1. PdYSr2O6 [#14]: DFT (r2SCAN) N(EF) 0.53 per eV per atom
2. TaLu2KO6 [#12]: DFT (PBEsol) average high-frequency dielectric constant 4.111, mean long-wavelength refractive index 2.027
3. Pu2MgK3O9 [#8]: r2SCAN+U energy above hull (E_hull) 77 meV/atom, density 6.04 g/cc
4. CaBaPBr [#160]: r2SCAN+rVV10 magnitude of the Br quadrupole coupling constant 15.4 MHz, highest zero-field quadrupole resonance frequency of the Br nuclei 7.69 MHz